Calculated properties

[MACE-MPA-0 (machine-learned potential)] orthorhombic Sn4NiAu3 in Pmma: unit cell volume (16 atoms) = 356.5 Å³, volume per atom = 22.28 Å³
[revPBE] B2 RuTi in Pm-3m: unit cell volume = 29.81 Å³, number of atoms in the cell = 2
[r2SCAN+rVV10] monoclinic Tl3CmS3 in P2_1/m: cell volume (14 atoms) = 408.7 Å³
[hybrid DFT (HSE06)] tetragonal Ga2S5 in I4/m: conventional cell volume (Z = 2) = 299.6 Å³, volume per atom = 21.40 Å³
[DFT (r2SCAN)] tetragonal Al3Pd4MgCa2 in P-4m2: unit cell volume (10 atoms) = 193.7 Å³
[DFT (PBE)] triclinic Mo10Ag6O33 in P-1 (remark: it relaxed far from the starting structure): cell volume = 722.3 Å³, number of atoms in the cell = 49
[DFT (PBEsol)] A15 V3As: volume of the unit cell (8 atoms) = 102.9 Å³
[PET-OMat-S+D3(BJ) (machine-learned potential)] In2SeS in P-3m1: unit-cell volume (8 atoms) = 222.9 Å³